Computed values

1. CaFe3(CO3)4 in R3: HSE computed bandgap energy 3.80 eV
2. GeTeSe in #25: HSE computed bandgap energy 0.00 eV
3. CsCo₂AsBr₈ in #148: HSE computed bandgap energy 3.26 eV
4. LiRh₃O₆ in #141: r²SCAN computed bandgap energy 0.00 eV
5. MgSnP₂O₇ in #2: HSE computed bandgap energy 4.47 eV
6. GeZr₄S₃Se₇ in #156, in the unit cell of HfZr₄S₃Se₇: HSE06+D3(BJ) computed bandgap energy 0.35 eV
7. CV₂ in #164, +2% uniaxial deformation along [0001]: HSE12 computed bandgap energy 0.00 eV [experimental value: unstrained VC0.5 (alloy, orthorhombic, Pbcn): band gap 0 eV (a metal, no gap)]
8. RbBa₂TaO₅ in #71, +1.6% biaxial (010) strain at constant perpendicular cell length: TASK computed bandgap energy 4.51 eV